DFT results

According to GGA-PBEsol, Li2PdH6 [Fm-3m] has a mh* (harmonic average over directions) of 0.545 mₑ, an arithmetic mean of the Voigt and Reuss shear moduli of 26.51 GPa, a Young's modulus (Voigt–Reuss–Hill average) of 62.86 GPa, an elastic constant C11 of 61.90 GPa and an elastic constant C12 of 19.07 GPa.

At the r²SCAN level, Sr2InTaO6 [I4/m] shows a shortest Ta–O distance of 1.98 Å, a shortest In–O distance of 2.14 Å and a shortest Sr–O distance of 2.60 Å.

At the r²SCAN level, CuSbSe [P213] shows a heat of formation of -0.08 eV/atom.

According to PBEsol+DMFT, β-Ti3Au has a max. long-lived d moment (PM state) of 0.186 μB and a max. d-shell μ_inst of 1.667 μB.

At the r2SCAN+rVV10 and r2SCAN level, BaAg2SiSe3S [P1] shows a k²_max (thickness-shear mode) of 1.5 %, a largest effective transverse piezoelectric coefficient of a clamped film of 0.24 C/m² and a max. energy harvesting FoM of 0.52 GPa.

At the r²SCAN level, MgZr5In4 [P4/mmm] shows a Fermi-level spin polarization of -4 %.

At the r2SCAN+U level, Na2CoPt2O6 [C2/m] shows a NV (300 K) of 4.6e+20 cm⁻³, an E(VB) − E(VB−1) in the spin channel of the valence-band maximum of 0.13 eV and an absolute VBM↑–VBM↓ separation of 0.14 eV.

At the r²SCAN level, YVO3 [Pm-3m] (remark: doubtful) shows a heat of formation of -3.04 eV/atom.

According to r2SCAN+rVV10, the (100) surface of KB5O7(OH)2·H2O [P21/c] (ending in H over O2H) has a surface energy σ of 0.31 J/m2.

At the r²SCAN level, TbInSiO5 [C2/c] shows an average volume per atom of 12.3 Å³ per atom.

At the GGA-PBEsol level, HgP2 [I4122] shows a D(E) averaged from about 0.2 eV below to about 0.2 eV above EF of 0.079 states/eV per atom, an elastic constant C11 of 62.02 GPa, an elastic constant C12 of 42.43 GPa, an elastic constant C13 of 44.80 GPa, an elastic constant C33 of 107.3 GPa and an arithmetic mean of the Voigt and Reuss shear moduli of 10.84 GPa.

At the r2SCAN+rVV10 with HSE06 band edges level, a chromium aluminum carbide (0001)/ferroelectric orthorhombic hafnium oxide (210) stack (remark: this method failed a lab check: a barrier's change between two metals on one substrate) shows a Schottky barrier to the conduction band of 1.70 eV and a Schottky barrier to the valence band of 4.34 eV.

At the PET-OMAD-S+D3(BJ) (machine-learned potential) level, Lu2GaAl2N5 [I-4m2] shows a softest optical mode frequency at q = 0 (negative if unstable) of 60.85 cm⁻¹.

According to r2SCAN+rVV10 with HSE06 band edges, CuAlTe2 [I-42d] has a p-type Fermi-level pinning energy relative to the valence band maximum of -0.32 eV and an EC − EF at the n-type dopability limit of 1.45 eV.

At the r²SCAN level, CuAl3Se5 [P1] (at 300 K) shows a κph of 5.5 W/m·K, a κL (isotopically pure) of 5.5 W/m·K, a lattice contribution to the thermal conductivity with 100 nm grains of 2.4 W/m·K, a phonon thermal diffusivity of 3.4 mm²/s, a volumetric specific heat at constant volume of 1.61 MJ/(m³ K) and an anharmonic phonon linewidth as a percentage of phonon frequency (weighted by heat capacity) of 1.6.

According to GGA-PBEsol, indium-site silver in Y3Rh3In2 [P63/mcm] (1 in 8) has a D(E) averaged from about 0.4 eV below to about 0.4 eV above EF of 0.663 states/eV per atom.

At the PET-OMat-S (machine-learned potential) level, LaPdGa2Si [I4mm] shows an arithmetic mean of the Voigt and Reuss shear moduli of 43.20 GPa, a Young's modulus (Voigt–Reuss–Hill average) of 110.8 GPa, an elastic constant C11 of 131.5 GPa, an elastic constant C12 of 55.41 GPa, an elastic constant C13 of 62.65 GPa and an elastic constant C33 of 137.2 GPa.

According to r²SCAN, a neutral missing magnesium atom in Pr4Mg5Ge6 [Cmc21] (remark: 4f moments left out) has a net moment change per monovacancy (ΔM_vac) of 0.00 μB.

At the GGA-PBEsol level, Ca8Pd5AuZn2 [Fmm2] (Fmm2 order with 50% unlike pairs) shows a heat of formation of -0.56 eV/atom.

At the r2SCAN + spin-orbit coupling level, Ca6Te5Se [C2/m] shows an intrinsic conductivity normalised by the scattering time τ along the axis of highest σ at 900 K of 0.00023 ×10¹⁸ per Ω m s, an intrinsic conductivity per relaxation time σ/τ at 900 K along the second most conductive axis of 0.00023 ×10¹⁸ per Ω m s and an undoped electrical conductivity normalised by relaxation time τ (third principal axis, 900 K) of 0.00022 ×10¹⁸ per Ω m s.

According to r2SCAN+rVV10, Sr2HgUS5 [Cmc21] has a saturation magnetization of 0.11 T.

According to r2SCAN+U, Ba3MnHf2O9 [P-3m1] (at 600 K) has an a-axis lattice thermal conductivity of a single 100 nm grain of 3.1 W/m·K, a b-axis lattice thermal conductivity of a single 100 nm grain of 3.1 W/m·K and a c-axis κph within one 100 nm crystallite of 3.0 W/m·K.

According to r²SCAN, Pd9Zn2Sb [P4/mmm] has a mean imaginary dielectric constant ε₂ due to interband transitions at wavelengths of 800 to 2500 nm of 45.

At the GGA-PBEsol level, ScCu4In [F-43m] (+2.4% uniaxial strain along [001], other dimensions held) shows a softest optical mode frequency at q = 0 (negative if unstable) of 100.5 cm⁻¹.